{"compound": "TiCo2Rh", "space_group": "P4/mmm", "method": "r2SCAN", "unit-cell volume (Z = 1) [Å³]": 50.88}
{"compound": "MgIn2GeO6", "space_group": "P-6m2", "method": "MACE-MPA-0 (machine-learned potential)", "unit cell volume [Å³]": 123.2, "number of atoms in the cell": 10, "volume per atom [Å³]": 12.32}
{"compound": "WMoSe4", "space_group": "Pmma", "method": "r2SCAN+D4", "conventional cell volume [Å³]": 251.2, "number of formula units Z": 2, "volume per atom [Å³]": 20.93}
{"compound": "CaYIr2Ga", "space_group": "Imm2", "method": "HSE06", "unit cell volume (Z = 2) [Å³]": 201.5}
{"compound": "HfRh3B", "space_group": "Pm-3m", "method": "r2SCAN", "cell volume [Å³]": 68.66, "number of formula units Z": 1, "volume per atom [Å³]": 13.73}
{"compound": "VRh2Ni", "space_group": "P4/mmm", "method": "r2SCAN", "unit cell volume (Z = 1) [Å³]": 50.57, "volume per atom [Å³]": 12.64}
{"compound": "TlGa3AlP5", "space_group": "R3m", "method": "r2SCAN", "unit cell volume (hexagonal axes, 30 atoms) [Å³]": 648.1}
{"compound": "pavonite (AgBi3S5)", "method": "r2SCAN", "volume of the unit cell [Å³]": 901.4, "number of formula units Z": 4}